First-principles data

At the r2SCAN+rVV10 level, C14H10Br2Cu2N4 (space group #14) shows a mdh* of 12 m₀, a valence-band effective DOS at 300 K of 1e+21 per cm³ and an energy separation between the two highest valence bands of 0.00 eV.
At the r2SCAN+rVV10 level, PdSe2 (space group #14) shows a mdh* of 2.2 m₀, a valence-band effective DOS at 300 K of 8.1e+19 per cm³ and an energy separation between the two highest valence bands of 0.82 eV.
At the r2SCAN+U+rVV10 level, Fe(OH)Cl (space group #14) shows a mdh* of 20 m₀, a valence-band effective DOS at 300 K of 2.2e+21 per cm³ and a splitting between the top valence band and the next same-spin band of 0.00 eV.
At the r2SCAN+U+rVV10 level, ZrVO2Cl2 (space group #25) shows a mdh* of 15 m₀, a valence-band effective DOS at 300 K of 1.5e+21 per cm³ and a splitting between the top valence band and the next same-spin band of 0.21 eV.
According to r2SCAN+rVV10, TbDyS2Cl2 (space group #25) has a mdh* of 1.8 m₀, a valence-band effective DOS at 300 K of 6.1e+19 per cm³ and an energy separation between the two highest valence bands of 0.10 eV.